Computed values

LiCa2AgP2 [P-6m2] by DFT (r2SCAN) -> conventional cell volume 121.4 Å³, number of atoms in the cell 6
NbTa2CN2 [P-6m2] by PET-OMAD-S (machine-learned potential) -> cell volume (6 atoms) 65.15 Å³
AgGa5Se4S4 [P-4] by DFT (r2SCAN) -> cell volume V (Z = 1) 324.9 Å³
copper scandium oxide (CuScO2) [Pna21] by DFT (r2SCAN) -> unit cell volume 184.1 Å³, number of formula units Z 4
TaAu [P4/mmm] by hybrid DFT (HSE06) -> volume of the unit cell (2 atoms) 34.62 Å³
Cd2SSe [P3m1] by DFT (PBE) -> unit-cell volume 111.7 Å³, number of formula units Z 1
In2GaAs3 [Imm2] by SevenNet-l3i5 (machine-learned potential) -> unit cell volume (12 atoms) 331.7 Å³
RbCs4I3Br2 [P4/mmm] by DFT (PBEsol) -> unit cell volume 419.4 Å³, number of formula units Z 1
GaSb2Te [P4/mmm] by r2SCAN+rVV10 -> volume of the unit cell (4 atoms) 109.1 Å³, volume per atom 27.27 Å³
Co2ZrSi2 [I4/mmm] by DFT (PBEsol) -> conventional cell volume 131.4 Å³, number of formula units Z 2
Sr2CuInO3S [P4/nmm] by MACE-MPA-0 (machine-learned potential) -> unit cell volume (Z = 2) 269.4 Å³
Sn2PbSi [P-6m2] by HSEsol -> unit cell volume 250.3 Å³, number of atoms in the cell 8
LiNbN2 [Pc] by r2SCAN+rVV10 -> unit cell volume (8 atoms) 89.44 Å³, volume per atom 11.18 Å³
ordered In0.4Al0.6As [R3m] by LAK -> volume of the unit cell (hexagonal axes, 30 atoms) 779.8 Å³, volume per atom 25.99 Å³
Y2PtSi [Amm2] by DFT (r2SCAN) -> unit cell volume (8 atoms) 178.6 Å³
NaAg3ZrSe4 [P-43m] by DFT (LDA) -> cell volume (9 atoms) 232.9 Å³
Ru2CuPtO8 [Immm] by r2SCAN+SOC -> conventional cell volume (24 atoms) 249.7 Å³, volume per atom 10.40 Å³
rock-salt scandium arsenide [Fm-3m] by PW91 -> unit cell volume (8 atoms) 165.6 Å³
Ru2Cu3Al5 [C2/m] by DFT (r2SCAN) -> volume of the conventional unit cell (Z = 2) 279.4 Å³
Ca3MoO6 [R-3] by r2SCANh -> cell volume (hexagonal axes) 823.2 Å³, number of atoms in the cell 60, volume per atom 13.72 Å³
Sc2Mg2Au3 [R-3m] by DFT (r2SCAN) -> cell volume (hexagonal axes, Z = 3) 429.4 Å³
IrAl3 [P2/c] by OFR2 -> unit cell volume (Z = 2) 114.8 Å³
CsMg2Hg2As3 [Pmmm] by DFT (PBEsol) -> cell volume V (Z = 1) 211.8 Å³
ordered ZnSe0.25Te0.5S0.25 [P1] by DFT (PBEsol) -> unit-cell volume 194.0 Å³, number of atoms in the cell 8